[DFT (r2SCAN)] Ti2AlC (No. 166): volume of the conventional unit cell (hexagonal axes, 96 atoms) = 1331 Å³
[DFT (PBE)] CaNi6As4 (No. 187): unit-cell volume = 153.8 Å³, number of atoms in the cell = 11
[hybrid DFT (HSE06)] CsKCd2SPo2 (No. 8): unit cell volume = 532.5 Å³, number of atoms in the cell = 14
[PET-OMat-S+D3(BJ) (machine-learned potential)] Cd5S2Te3 (No. 44): volume of the conventional unit cell (20 atoms) = 609.6 Å³
[DFT (PBE)] Al3PAsSb (No. 8): volume of the conventional unit cell = 592.7 Å³, number of formula units Z = 4
[HSE06+D3] Pd2OBr2 (No. 141): volume of the conventional unit cell (Z = 4) = 402.8 Å³
[DFT (r2SCAN)] La4S3 (No. 220): unit cell volume = 689.1 Å³, number of atoms in the cell = 28
[DFT (r2SCAN)] MoCo4 (No. 87): unit cell volume (10 atoms) = 116.1 Å³, volume per atom = 11.61 Å³